DFT results

K4Nd3TbSe8 in #166 was studied in r2SCAN+rVV10, where its shortest Tb–Se bond length equals 2.91 Å, its shortest Nd–Se bond length equals 2.96 Å and its shortest K–Se bond length equals 3.28 Å.
antiperovskite Sm3AlC was studied in r²SCAN, where its shortest Sm–C bond length equals 2.51 Å and its shortest Sm–Al bond length equals 3.54 Å.
Within r²SCAN, RbKGa2Pb2 in P4mm is found to have a shortest Ga–Pb bond length of 2.93 Å, a shortest K–Pb bond length of 3.52 Å and a shortest Rb–Pb bond length of 3.60 Å.
Nb5Si2As in #140 was studied in r²SCAN, where its minimum Si–Si interatomic distance equals 2.42 Å, its shortest Nb–Si bond length equals 2.59 Å and its shortest Nb–As bond length equals 2.75 Å.
MnSb3 in #204 was studied in r2SCAN+rVV10, where its shortest Mn–Sb bond length equals 2.73 Å.
Ba2SiS4 in P21/c was studied in r2SCAN+rVV10, where its shortest Si–S bond length equals 2.12 Å and its shortest Ba–S bond length equals 3.07 Å.
Within r²SCAN, Rh3Bi2S2 in #166 is found to have a shortest Rh–S bond length of 2.32 Å, a shortest Rh–Bi bond length of 2.81 Å and a shortest Bi–S bond length of 2.91 Å.
LiBaSbS3 in #55 was studied in r2SCAN+rVV10, where its shortest Li–S bond length equals 2.38 Å, its shortest Sb–S bond length equals 2.44 Å and its shortest Ba–S bond length equals 3.08 Å.
K3PrPm2O6 in C2/m was studied in r²SCAN, where its shortest Pm–O bond length equals 2.40 Å, its shortest Pr–O bond length equals 2.43 Å and its shortest K–O bond length equals 2.81 Å.
Within r²SCAN, Ti4V9 in #166 is found to have a minimum V–V interatomic distance of 2.42 Å, a minimum Ti–Ti interatomic distance of 2.81 Å and a shortest Ti–V bond length of 2.86 Å.
K3Li3As2 in R-3m was studied in r2SCAN+rVV10, where its shortest Li–As bond length equals 2.47 Å, its shortest K–As bond length equals 3.30 Å and its minimum K–K interatomic distance equals 3.69 Å.
YNb2N4 in #63 was studied in r²SCAN, where its shortest Nb–N bond length equals 2.02 Å and its shortest Y–N bond length equals 2.35 Å.
Within r2SCAN+U, La3CeO6 in #148 is found to have a shortest Ce–O bond length of 2.37 Å and a shortest La–O bond length of 2.37 Å.
FrCuCl3 in C2/c was studied in r2SCAN+rVV10, where its shortest Cu–Cl bond length equals 2.30 Å and its shortest Fr–Cl bond length equals 3.59 Å.
Within r²SCAN, La3CuAg2 in #65 is found to have a shortest La–Cu bond length of 3.12 Å and a shortest La–Ag bond length of 3.27 Å.
KNa2SbF6 in #146 was studied in r²SCAN, where its shortest Sb–F bond length equals 2.06 Å, its shortest Na–F bond length equals 2.20 Å and its shortest K–F bond length equals 2.59 Å.
MgGeSiO5 in #15 was studied in r²SCAN, where its shortest Si–O bond length equals 1.63 Å, its shortest Ge–O bond length equals 1.80 Å and its shortest Mg–O bond length equals 1.94 Å.
Within r2SCAN+rVV10, Na4Dy3ScTe8 in #166 is found to have a shortest Sc–Te bond length of 2.98 Å, a shortest Dy–Te bond length of 3.06 Å and a shortest Na–Te bond length of 3.18 Å.
LaRuGe3 in #107 was studied in r²SCAN, where its shortest Ru–Ge bond length equals 2.37 Å and its shortest La–Ge bond length equals 3.22 Å.
Ca4In2O in I41/amd was studied in r²SCAN, where its shortest Ca–O bond length equals 2.34 Å and its minimum In–In interatomic distance equals 3.24 Å.
BaSrMnTe3 in #62 was studied in r2SCAN+rVV10, where its shortest Mn–Te bond length equals 2.71 Å, its shortest Sr–Te bond length equals 3.28 Å and its shortest Ba–Te bond length equals 3.50 Å.
BaAu4 in #139 was studied in r²SCAN, where its minimum Au–Au interatomic distance equals 2.64 Å and its shortest Ba–Au bond length equals 3.54 Å.
Within r²SCAN, Sr5Al2Sn5 in C2/m is found to have a shortest Al–Sn bond length of 2.67 Å, a minimum Sn–Sn interatomic distance of 3.29 Å, a shortest Sr–Sn bond length of 3.42 Å and a shortest Sr–Al bond length of 3.44 Å.
Sc2Pd2Zn3 in C2/m was studied in r²SCAN, where its minimum Zn–Zn interatomic distance equals 2.56 Å, its shortest Pd–Zn bond length equals 2.59 Å and its shortest Sc–Pd bond length equals 2.72 Å.